DFT results

[r²SCAN] Nb4O5 (P42/nmc, #137), (110) in-plane biaxial strain of -1.6%: relative change in the (110) interplanar spacing = 1.262 %
[r²SCAN] PdNi2Ga (P4/mmm, #123), (110) in-plane biaxial strain of +0.8%: relative change in the (110) interplanar spacing = -0.605 %